PBEsol predicts that Ba2SrHf3O9 (space group Cmmm, #65) has a volume of the conventional unit cell (30 atoms) of 429.0 Å³ and a volume per atom of 14.30 Å³. r2SCAN gives stannite CZGSe (space group I-42m, #121) a unit cell volume of 348.3 Å³ and a number of formula units Z of 2. r2SCAN gives In2GaN3 (space group Imm2) a unit cell volume (Z = 2) of 168.9 Å³. r²SCAN+rVV10 predicts that NiPd5Si3 (space group I-4m2, #119) has a unit cell volume of 264.2 Å³ and a number of formula units Z of 2.